DFT results

1. YSi<sub>2</sub> in #191: DFT-LDA lowest q = 0 optical phonon frequency ν<sub>opt</sub> (minus sign if imaginary) 133.8 1/cm
2. TlPb<sub>2</sub>Nb<sub>3</sub>O<sub>10</sub> in #12: r²SCAN magnetic moment 0.00 μB/atom
3. CrAs2O7 in P21: r²SCAN average volume per atom 13.5 Å³/atom
4. Cs<sub>2</sub>LiAlCl<sub>6</sub> in #225: GGA-PBEsol ε<sub>∞</sub> 3.13, lowest Γ-point optical vibrational wavenumber 59 1/cm, frequency of the highest optical mode at the Γ point (LO–TO splitting included) 371 1/cm, average frequency of the IR-active modes 102 1/cm
5. KTiVO5 in Pmn21: r2SCAN+rVV10 average volume per atom 13.9 Å³/atom
6. AlCu in #194: LDA (VWN) computed bandgap 0.00 eV; vs measured: AlCu (body-centered orthorhombic): band gap 0 eV (metallic, no gap)
7. rutile GeO<sub>2</sub>, started as rutile: r²SCAN computed direct band gap 2.198 eV; vs measured: band gap 4.68 eV (rutile)
8. zinc-blende BN, -1.5% biaxial strain in the (001) plane: SevenNet-0+D3(BJ) (machine-learned potential) energy relative to the unstrained structure 5.058 meV per atom, average of the two in-plane principal stresses (tension taken as positive) -9.432 GPa